Simulation summary

Formula  Symmetry  Functional  Remark  Result
tetragonal LiRu$_4$ZnP$_4$  I4mm  DFT-r2SCAN  -  total spin moment per formula unit 0.00 μB
orthorhombic TmMnCo$_2$Si$_2$  Pmn2$_1$  DFT-r2SCAN  4f moments left out  total magnetic moment per formula unit 4.22 μB
monoclinic La$_2$GaSn  P2$_1$/m  DFT-r2SCAN  -  magnetic moment 1.01 μB per formula unit
tetragonal Ca$_2$MgIr$_2$  P4/mbm  DFT-r2SCAN  -  total magnetic moment 0.00 μB/formula unit
trigonal CoP$_2$O$_6$  P-31m  TPSSh  not the ground state  net magnetisation 3.00 μB per formula unit
SrCaSi  Pnma  r²SCAN+rVV10  -  total magnetic moment 0.00 μB/formula unit
monoclinic TiVCr$_2$N$_4$  P2/m  DFT-PBEsol  doubtful: it relaxed to a cell whose proportions differ from the given one's by over 8%; another spin order may be lower  magnetic moment 3.92 μB/formula unit
tetragonal CrRuCuIn  P4mm  DFT-PBEsol  not the ground state  total spin moment 3.27 μB/formula unit